DFT results

formula; space group; method; remark; net magnetic moment [μB per formula unit]
K2 O5 Si2; R32; r2SCAN; -; 0.00
Co2 Ge3 Ni1; Cmmm; r2SCAN; the magnetic order is undecided; 0.00